DFT results

With r2SCAN, we obtain for Hf3SnO8 in P2, #3 a self-trapped hole level depth of 1.98 eV and a self-trapping energy E_ST of a hole of 0.744 eV.
Calculations on RbBiSiS4 in P21/c with r2SCAN yield a self-trapped hole level depth of 1.70 eV and a self-trapping energy E_ST of a hole of 0.34 eV.
Calculations on Ca3Al2Si3O12 in Ia-3d, #230 with r2SCAN yield a self-trapped hole level depth of 2.03 eV and a self-trapping energy E_ST of a hole of 0.77 eV.